{"compound": "Ba₂O(O₂)", "space_group": "#129", "method": "QSGW with the vertex", "band gap by QSGW with the vertex [eV]": 4.74, "least direct gap by QSGW with the vertex [eV]": 5.04}
{"compound": "La₂Pt₅Si", "space_group": "#44", "method": "r²SCAN", "mean Bader basin volume (La) [Å³]": 20.9, "mean Bader basin volume (Pt) [Å³]": 24.0, "mean Bader basin volume (Si) [Å³]": 9.0}
{"compound": "rhombohedral lanthanum aluminate", "space_group": "#167", "system": "interstitial Ru (Ruᵢ) diffusion, singly positive, unpaired electrons: 1", "method": "r²SCAN", "migration barrier (in all three dimensions) [eV]": 2.33}
{"compound": "La₂Au₄Ga₃Sn", "space_group": "#115", "method": "r²SCAN", "mean Bader basin volume (La) [Å³]": 22.8, "mean Bader basin volume (Au) [Å³]": 25.4, "mean Bader basin volume (Ga) [Å³]": 16.2, "mean Bader basin volume (Sn) [Å³]": 21.7}
{"compound": "CuAu3", "space_group": "Pm-3m", "system": "(110) surface, ending in half a plane of CuAu over 2 Au", "method": "r²SCAN", "surface energy [J/m2]": 1.11}
{"compound": "La₄Zn₂InAl", "space_group": "#166", "method": "r²SCAN", "states at the Fermi level [per eV per atom]": 1.03}
{"compound": "InGeTe₃", "space_group": "#162", "system": "ultrathin sheet, N = 2 layers", "method": "PET-OMat-S+D3(BJ) (machine-learned potential)", "cleavage energy [J/m2]": 0.33}
{"compound": "Zr₂N", "space_group": "#164", "method": "r²SCAN", "log moment slope with log volume": -2.32, "hydrostatic bulk modulus [GPa]": 160}